Simulation summary

YIr6B5 (C2/m) | r²SCAN | states at the Fermi level per eV per atom of its element (Y 4d) 0.35 | states at the Fermi level per eV per atom of its element (Ir 5d) 0.23 | states at the Fermi level per eV per atom of its element (B 2p) 0.10
Sr3Pd2 (#127) | r²SCAN | states at the Fermi level per eV per atom of its element (Sr 4d) 0.21 | states at the Fermi level per eV per atom of its element (Pd 4d) 0.044
CrTa6C3S6 (#12) | r²SCAN | states at the Fermi level per eV per atom of its element (Cr 3d) 0.70 | states at the Fermi level per eV per atom of its element (Ta 5d) 0.38 | states at the Fermi level per eV per atom of its element (C 2p) 0.054 | states at the Fermi level per eV per atom of its element (S 3p) 0.12
SrScP (#129) | r2SCAN+rVV10 | states at the Fermi level per eV per atom of its element (Sr 4d) 0.37 | states at the Fermi level per eV per atom of its element (Sc 3d) 0.79 | states at the Fermi level per eV per atom of its element (P 3p) 0.075
Ti4Nb3 (P21/m) | r²SCAN | states at the Fermi level per eV per atom of its element (Ti 3d) 1.18 | states at the Fermi level per eV per atom of its element (Nb 4d) 0.95
NbPd9In2 (#123) | r²SCAN | states at the Fermi level per eV per atom of its element (Nb 4d) 0.40 | states at the Fermi level per eV per atom of its element (Pd 4d) 0.17 | states at the Fermi level per eV per atom of its element (In 5s) 0.076 | states at the Fermi level per eV per atom of its element (In 5p) 0.13
CrNi2Cu (#123) | r²SCAN | states at the Fermi level per eV per atom of its element (Cr 3d) 0.44 | states at the Fermi level per eV per atom of its element (Ni 3d) 0.70 | states at the Fermi level per eV per atom of its element (Cu 3d) 0.17
V6AuAl5 (Immm) | r²SCAN | states at the Fermi level per eV per atom of its element (V 3d) 0.37 | states at the Fermi level per eV per atom of its element (Au 5d) 0.045 | states at the Fermi level per eV per atom of its element (Al 3p) 0.088
FePd2Pt (#11) | r²SCAN | states at the Fermi level per eV per atom of its element (Fe 3d) 0.69 | states at the Fermi level per eV per atom of its element (Pd 4d) 0.37 | states at the Fermi level per eV per atom of its element (Pt 5d) 0.34
CuAu2Zn (#123) | r²SCAN | states at the Fermi level per eV per atom of its element (Cu 3d) 0.12 | states at the Fermi level per eV per atom of its element (Au 5d) 0.080 | states at the Fermi level per eV per atom of its element (Zn 3d) 0.005
V12Pt3Si (Pmmm) | r²SCAN | states at the Fermi level per eV per atom of its element (V 3d) 1.29 | states at the Fermi level per eV per atom of its element (Pt 5d) 0.40 | states at the Fermi level per eV per atom of its element (Si 3p) 0.13
LaMgPt (#11) | r²SCAN | states at the Fermi level per eV per atom of its element (La 5d) 1.08 | states at the Fermi level per eV per atom of its element (La 4f) 0.13 | states at the Fermi level per eV per atom of its element (Pt 5d) 0.14
FeSi-type MnSi | r²SCAN | states at the Fermi level per eV per atom of its element (Mn 3d) 0.41 | states at the Fermi level per eV per atom of its element (Si 3p) 0.052
ScMg2 (Cmcm) | r²SCAN | states at the Fermi level per eV per atom of its element (Sc 3d) 1.56
MgCoGa5 (#123) | r²SCAN | states at the Fermi level per eV per atom of its element (Co 3d) 0.86 | states at the Fermi level per eV per atom of its element (Ga 4s) 0.092 | states at the Fermi level per eV per atom of its element (Ga 4p) 0.26
Ni5P4 (P63mc) | r²SCAN | states at the Fermi level per eV per atom of its element (Ni 3d) 0.35 | states at the Fermi level per eV per atom of its element (P 3p) 0.19
TaNb3Ga2C2 (#156) | r²SCAN | states at the Fermi level per eV per atom of its element (Ta 5d) 0.64 | states at the Fermi level per eV per atom of its element (Nb 4d) 0.73 | states at the Fermi level per eV per atom of its element (Ga 4s) 0.003 | states at the Fermi level per eV per atom of its element (Ga 4p) 0.14 | states at the Fermi level per eV per atom of its element (C 2p) 0.064
Rb6LuS4 (#186) | r2SCAN+rVV10 | states at the Fermi level per eV per atom of its element (Lu 5d) 0.044 | states at the Fermi level per eV per atom of its element (Lu 4f) 0.00 | states at the Fermi level per eV per atom of its element (S 3p) 0.013
Y2ScTe4 (#12) | r2SCAN+rVV10 | states at the Fermi level per eV per atom of its element (Y 4d) 0.33 | states at the Fermi level per eV per atom of its element (Sc 3d) 0.75 | states at the Fermi level per eV per atom of its element (Te 5s) 0.002 | states at the Fermi level per eV per atom of its element (Te 5p) 0.038
CsCoAmSe3 (#63) | r2SCAN+rVV10 | states at the Fermi level per eV per atom of its element (Co 3d) 0.57 | states at the Fermi level per eV per atom of its element (Am 6d) 0.12 | states at the Fermi level per eV per atom of its element (Am 5f) 1.32 | states at the Fermi level per eV per atom of its element (Se 4p) 0.14
Ba2Pt6GaAs (#166) | r²SCAN | states at the Fermi level per eV per atom of its element (Ba 5d) 0.17 | states at the Fermi level per eV per atom of its element (Pt 5d) 0.45 | states at the Fermi level per eV per atom of its element (Ga 4s) 0.011 | states at the Fermi level per eV per atom of its element (Ga 4p) 0.15 | states at the Fermi level per eV per atom of its element (As 4s) 0.009 | states at the Fermi level per eV per atom of its element (As 4p) 0.40
Ca8In2Bi (#71) | r²SCAN | states at the Fermi level per eV per atom of its element (Ca 3d) 0.47 | states at the Fermi level per eV per atom of its element (In 5s) 0.019 | states at the Fermi level per eV per atom of its element (In 5p) 0.17 | states at the Fermi level per eV per atom of its element (Bi 6s) 0.029 | states at the Fermi level per eV per atom of its element (Bi 6p) 0.071
Co5IrTe12 (C2/m) | r2SCAN+rVV10 | states at the Fermi level per eV per atom of its element (Co 3d) 0.55 | states at the Fermi level per eV per atom of its element (Ir 5d) 0.37 | states at the Fermi level per eV per atom of its element (Te 5s) 0.010 | states at the Fermi level per eV per atom of its element (Te 5p) 0.38
LuNiAl2 (#63) | r²SCAN | states at the Fermi level per eV per atom of its element (Lu 5d) 0.57 | states at the Fermi level per eV per atom of its element (Lu 4f) 0.002 | states at the Fermi level per eV per atom of its element (Ni 3d) 0.25 | states at the Fermi level per eV per atom of its element (Al 3p) 0.25
MoPd3Pt12 (#123) | r²SCAN | states at the Fermi level per eV per atom of its element (Mo 4d) 1.38 | states at the Fermi level per eV per atom of its element (Pd 4d) 1.40 | states at the Fermi level per eV per atom of its element (Pt 5d) 1.28
Mg2RhBi5 (#63) | r2SCAN+rVV10 | states at the Fermi level per eV per atom of its element (Rh 4d) 0.54 | states at the Fermi level per eV per atom of its element (Bi 6s) 0.038 | states at the Fermi level per eV per atom of its element (Bi 6p) 0.45
TiVMo6 (#123) | r²SCAN | states at the Fermi level per eV per atom of its element (Ti 3d) 0.52 | states at the Fermi level per eV per atom of its element (V 3d) 0.49 | states at the Fermi level per eV per atom of its element (Mo 4d) 0.42
TiCo4Ga (#216) | r²SCAN | states at the Fermi level per eV per atom of its element (Ti 3d) 1.22 | states at the Fermi level per eV per atom of its element (Co 3d) 1.36 | states at the Fermi level per eV per atom of its element (Ga 4s) 0.033 | states at the Fermi level per eV per atom of its element (Ga 4p) 0.84
La2Ni3RuP4 (#115) | r²SCAN | states at the Fermi level per eV per atom of its element (La 5d) 0.28 | states at the Fermi level per eV per atom of its element (La 4f) 0.066 | states at the Fermi level per eV per atom of its element (Ni 3d) 0.30 | states at the Fermi level per eV per atom of its element (Ru 4d) 0.59 | states at the Fermi level per eV per atom of its element (P 3p) 0.18
Nb3V3B4 (Amm2) | r²SCAN | states at the Fermi level per eV per atom of its element (Nb 4d) 0.29 | states at the Fermi level per eV per atom of its element (V 3d) 0.61 | states at the Fermi level per eV per atom of its element (B 2p) 0.073
CaHf2F11 (#72) | r²SCAN | states at the Fermi level per eV per atom of its element (Ca 3d) 0.013 | states at the Fermi level per eV per atom of its element (Hf 5d) 0.012 | states at the Fermi level per eV per atom of its element (F 2p) 0.92
Sr2AuGa3Al4 (#115) | r²SCAN | states at the Fermi level per eV per atom of its element (Sr 4d) 0.27 | states at the Fermi level per eV per atom of its element (Au 5d) 0.090 | states at the Fermi level per eV per atom of its element (Ga 4s) 0.017 | states at the Fermi level per eV per atom of its element (Ga 4p) 0.22 | states at the Fermi level per eV per atom of its element (Al 3p) 0.21